Simulation summary

formula; space group; functional; result
UHf₃C₄; R3̄m; r2SCAN meta-GGA; total magnetic moment per formula unit 0.00 μB
In2ONCl; R-3m; r2SCAN+rVV10; total spin moment per formula unit 0.00 μB